DFT results

Na<sub>4</sub>FeO<sub>4</sub> (P-1, triclinic) by r2SCAN+U → magnetic moment per formula unit 0.00 μB